DFT results

| compound | space group | system | functional | result |
|---|---|---|---|---|
| La2Ir2Sn | C2/c | 193Ir Mössbauer spectrum | r2SCAN | isomer shift against Ir metal (Ir) 1.33 mm/s |
| Zn8AuIr2 | Cmmm | Mössbauer hyperfine parameters of 193Ir | r2SCAN | isomer shift against Ir metal (Ir) 0.11 mm/s |
| Sr2IrPtSn4 | Amm2 | 193Ir Mössbauer spectrum | r2SCAN | isomer shift against Ir metal (Ir) -0.38 mm/s |
| IrMoHf2 | P4/mmm | Mössbauer hyperfine parameters of 193Ir | r2SCAN | isomer shift against Ir metal (Ir) 1.24 mm/s |
| PdIrSrGe2 | I-4m2 | Mössbauer hyperfine parameters of 193Ir | r2SCAN | isomer shift against Ir metal (Ir) -0.32 mm/s |
| IrGd6I10 | P-1 | Mössbauer hyperfine parameters of 193Ir | r2SCAN+rVV10 | isomer shift against Ir metal (Ir) 3.48 mm/s |
| IrAlLi4O6 | C2 | Mössbauer hyperfine parameters of 193Ir | r2SCAN | isomer shift against Ir metal (Ir) -0.03 mm/s |
| Y3Mg2RhIr2Sn | Amm2 | 193Ir Mössbauer spectrum | r2SCAN | isomer shift against Ir metal (Ir) 1.83 mm/s |
| Ir2Rh4Sc2B | I4/mmm | Mössbauer hyperfine parameters of 193Ir | r2SCAN | isomer shift against Ir metal (Ir) 0.74 mm/s |
| Zn6PtIr2 | P6/mmm | Mössbauer hyperfine parameters of 193Ir | r2SCAN | isomer shift against Ir metal (Ir) -0.89 mm/s |
| IrCo8 | I4/mmm | Mössbauer hyperfine parameters of 193Ir | r2SCAN | isomer shift against Ir metal (Ir) 0.89 mm/s |
| Ta9Ir2S6 | P-62m | Mössbauer hyperfine parameters of 193Ir | r2SCAN | isomer shift against Ir metal (Ir) 2.39 mm/s |
| Zr3NiIr2ZnIn2 | Amm2 | 193Ir Mössbauer spectrum | r2SCAN | isomer shift against Ir metal (Ir) 1.46 mm/s |
| Ir2La5 | C2/c | Mössbauer hyperfine parameters of 193Ir | r2SCAN | isomer shift against Ir metal (Ir) 2.82 mm/s |
| Ir2RhV3 | P4/mmm | Mössbauer hyperfine parameters of 193Ir | r2SCAN | isomer shift against Ir metal (Ir) 1.35 mm/s |
| Ba2IrPdZn6 | Fm-3m | 193Ir Mössbauer spectrum | r2SCAN | isomer shift against Ir metal (Ir) 0.50 mm/s; quadrupole splitting (Ir) 0.00 mm/s |
| Ga2IrRh4Cr | P4/mmm | Mössbauer hyperfine parameters of 193Ir | r2SCAN | isomer shift against Ir metal (Ir) 0.02 mm/s |
| IrPtGe2 | Pmn21 | 193Ir Mössbauer spectrum | r2SCAN | isomer shift against Ir metal (Ir) -0.86 mm/s |
| IrPS | P213 | Mössbauer hyperfine parameters of 193Ir | r2SCAN | isomer shift against Ir metal (Ir) 0.01 mm/s |
| IrCoSc | Imma | Mössbauer hyperfine parameters of 193Ir | r2SCAN | isomer shift against Ir metal (Ir) 1.44 mm/s |
| Rh5Ir2Zn | I4/mmm | 193Ir Mössbauer spectrum | r2SCAN | isomer shift against Ir metal (Ir) 0.59 mm/s |
| Zn2IrBa2 | C2/m | Mössbauer hyperfine parameters of 193Ir | r2SCAN | isomer shift against Ir metal (Ir) 1.48 mm/s |